- SrAu3Al3 [Pmmn, #59]: r2SCAN meta-GGA occupation n_5d per Au atom 9.6, occupied Au 5d band center relative to the Fermi level -5.40 eV, occupation n_3p per Al atom 2.4, occupied Al 3p band center relative to the Fermi level -3.55 eV
- MgTiPd2Cu2Al2 [P-4m2, #115]: r2SCAN meta-GGA occupation n_3p per Al atom 2.8, occupied Al 3p band center relative to the Fermi level -3.26 eV
- Ca2Rh4SbAs3 [P-4m2, #115]: r2SCAN meta-GGA occupation n_4s per As atom 1.7, occupied As 4s band center relative to the Fermi level -12.01 eV, occupation n_4p per As atom 3.7, occupied As 4p band center relative to the Fermi level -4.39 eV
- Ag6BrCl5 [P3m1, #156]: r2SCAN+rVV10 occupation n_4d per Ag atom 9.9, mean energy of the filled silver 4d states measured from the valence band edge -2.25 eV, occupation n_4p per Br atom 5.5, mean energy of the filled bromine 4p states measured from the valence band edge -3.23 eV, occupation n_3p per Cl atom 5.6, mean energy of the filled chlorine 3p states measured from the valence band edge -3.29 eV
- CaYGa [Cmcm]: r2SCAN meta-GGA occupation n_4d per Y atom 2.0, occupied Y 4d band center relative to the Fermi level -1.44 eV, occupation n_4s per Ga atom 1.2, occupied Ga 4s band center relative to the Fermi level -6.18 eV, occupation n_4p per Ga atom 2.6, occupied Ga 4p band center relative to the Fermi level -1.95 eV
- CuInNpSe3 [Cmcm, #63]: r2SCAN+rVV10 occupation n_5f per Np atom 4.0, mean energy of the filled neptunium 5f states measured from the valence band edge -1.21 eV, occupation n_4p per Se atom 4.5, mean energy of the filled selenium 4p states measured from the valence band edge -2.96 eV
- Ca8ZnCo3Si8O28 [P-4]: r2SCAN+U occupation n_2p per O atom 5.2, mean energy of the filled oxygen 2p states measured from the valence band edge -3.56 eV
- C8H10N4Se2 [C2/c]: r2SCAN+rVV10 occupation n_4p per Se atom 3.9, mean energy of the filled selenium 4p states measured from the valence band edge -2.61 eV
- Sm5Ir2 [C2/c, #15]: r2SCAN meta-GGA occupation n_5d per Sm atom 2.1, occupied Sm 5d band center relative to the Fermi level -1.90 eV, occupation n_5d per Ir atom 8.1, occupied Ir 5d band center relative to the Fermi level -2.76 eV
- Ba2Sr3InGa5 [P-6m2, #187]: r2SCAN meta-GGA occupation n_5p per Ba atom 5.9, occupied Ba 5p band center relative to the Fermi level -14.22 eV, occupation n_5s per In atom 1.6, occupied In 5s band center relative to the Fermi level -4.87 eV, occupation n_5p per In atom 3.5, occupied In 5p band center relative to the Fermi level -0.62 eV
- Rb3Na2TlBi2 [P3m1]: r2SCAN+rVV10 occupation n_4p per Rb atom 6.0, mean energy of the filled rubidium 4p states measured from the valence band edge -12.37 eV, occupation n_6s per Tl atom 1.9, mean energy of the filled thallium 6s states measured from the valence band edge -6.14 eV, occupation n_6p per Tl atom 1.5, occupation n_6s per Bi atom 1.8
- Ba5Bi2O9(O2) [C2, #5]: r2SCAN meta-GGA occupation n_5p per Ba atom 5.9, mean energy of the filled barium 5p states measured from the valence band edge -11.51 eV, occupation n_6s per Bi atom 1.0, mean energy of the filled bismuth 6s states measured from the valence band edge -9.05 eV, occupation n_6p per Bi atom 1.1, mean energy of the filled bismuth 6p states measured from the valence band edge -4.35 eV
- ZrFe4As2 [P42/mnm]: r2SCAN meta-GGA occupation n_4p per As atom 3.9, occupied As 4p band center relative to the Fermi level -5.09 eV
- Mg2Pd2CuZn5 [P4/mbm]: r2SCAN meta-GGA occupation n_4d per Pd atom 9.6, occupied Pd 4d band center relative to the Fermi level -3.72 eV, occupation n_3d per Cu atom 9.8, occupied Cu 3d band center relative to the Fermi level -3.26 eV, occupation n_3d per Zn atom 10, occupied Zn 3d band center relative to the Fermi level -7.69 eV
- Ba3MnTi2O9 [P-3m1, #164]: r2SCAN+U occupation n_2p per O atom 5.1, mean energy of the filled oxygen 2p states measured from the valence band edge -2.03 eV
- YICl2 [C2/m, #12]: r2SCAN+rVV10 occupation n_4d per Y atom 1.6, occupation n_5p per I atom 5.3, mean energy of the filled iodine 5p states measured from the valence band edge -0.73 eV, occupation n_3p per Cl atom 5.4, mean energy of the filled chlorine 3p states measured from the valence band edge -2.34 eV